DFT results

formula & space group & method & energy above hull [meV/atom] & cohesive energy [eV/atom] & states at Fermi level [per eV per atom] & unenhanced Sommerfeld coefficient [mJ/(mol K²)] & density [g/cm³] \\
\hline
BaRh2AsP & Cmcm, No. 63 & DFT-r2SCAN & 1 & 4.86 & 0.42 & 4.95 & 7.21 \\